[r2SCAN meta-GGA] rhombohedral Ca2La3Sb3O14 (R-3m, #166), at T = 300 K: third-order force as a percentage of the second-order force for classical thermal displacements = 15, percentage contribution of four-phonon processes to the scattering of heat-carrying phonons = 22, coherences' conductivity κC as a percentage of total lattice thermal conductivity = 17